Simulation summary

## In2SeS in Cm
MACE-MPA-0+D3(BJ) (machine-learned potential) results
volume of the conventional unit cell (8 atoms): 199.3 Å³
volume per atom: 24.92 Å³

## Ge₃Sn in P4̄m2, no. 115
TPSS results
volume of the conventional unit cell: 106.6 Å³
number of formula units Z: 1
volume per atom: 26.66 Å³

## AgGa₃Te₅ in P2₁3, no. 198
r2SCAN+rVV10 results
volume of the conventional unit cell: 1077 Å³
number of formula units Z: 4

## Ag₅Al₃ in Cmmm, no. 65
DFT-r2SCAN results
volume of the conventional unit cell: 261.0 Å³
number of atoms in the cell: 16
volume per atom: 16.31 Å³

## Zr₂VCN₂ in P3̄m1, no. 164
PET-OMat-S (machine-learned potential) results
volume of the conventional unit cell: 68.20 Å³
number of formula units Z: 1

## Co₂CrFe₃O₈ in R3̄m, no. 166
rigid-ion Morse (force field) results
volume of the conventional unit cell (hexagonal axes, Z = 3): 435.3 Å³

## Ca₇Co₄Sn₁₃ in P4/m, no. 83
DFT-r2SCAN results
volume of the conventional unit cell (Z = 1): 572.4 Å³

## PdNiSi in P3m1, no. 156
MACE-MPA-0 (machine-learned potential) results
volume of the conventional unit cell: 80.96 Å³
number of atoms in the cell: 6

## TbMnSi in Pnma
DFT-PBE results
volume of the conventional unit cell: 223.2 Å³
number of formula units Z: 4
volume per atom: 18.60 Å³

## V₃S₂ in I4/mmm, no. 139
rVV10 results
volume of the conventional unit cell (10 atoms): 152.2 Å³
volume per atom: 15.22 Å³

## Li2O in Fm-3m
optB88-vdW results
volume of the conventional unit cell: 102.2 Å³
number of atoms in the cell: 12

## NO3Br in P21/m
r2SCAN+D4 results
volume of the conventional unit cell: 176.4 Å³
number of atoms in the cell: 10

## SrZrO₂Te in P4/mmm, no. 123
DFT (LDA) results
volume of the conventional unit cell: 101.1 Å³
number of formula units Z: 1

## ordered Mg₀.₅Zn₀.₅Se in Pmn2₁, no. 31
PET-OMAD-S (machine-learned potential) results
remark: doubtful: it relaxed to a cell whose proportions differ from the given one's by over 8%
volume of the conventional unit cell (8 atoms): 175.7 Å³
volume per atom: 21.97 Å³

## AgBiW₂O₈ (silver bismuth tungstate) in C2/m, no. 12
r2SCAN+rVV10 results
volume of the conventional unit cell (48 atoms): 629.8 Å³
volume per atom: 13.12 Å³

## SiN₂ in Pa3̄, no. 205
DFT-r2SCAN results
volume of the conventional unit cell (Z = 4): 87.48 Å³